Computed values

[r²SCAN] Ge1 O8 Ti3 [C222, #21]: total spin moment per formula unit = 0.00 μB
[r2SCAN+D4] I2 La2 Te1 [R-3m, #166]: total spin moment per formula unit = 0.00 μB
[r²SCAN] In1 Ni9 Si2 [P4/mmm, #123]: M_tot = 1.27 μB per formula unit
[PBEsol] Li1 Mn2 Na1 O4 [P2, #3]: total spin moment per formula unit = 0.00 μB
[PBEsol] Mg1 Mn1 S2 [R3m, #160] (remark: not the ground state): total spin moment per formula unit = 5.0 μB
[r²SCAN] LaPtNbO6 [P312]: total magnetic moment = 0.00 μB/formula unit
[r²SCAN] Gd3 O4 [P-3m1, #164] (remark: the magnetic order is undecided): total magnetic moment = 0.9 μB/formula unit
[PBEsol] Mn4Pt2Pd2CoNi3 [I4mm] (remark: another spin order may be lower): magnetic moment per formula unit = 18.56 μB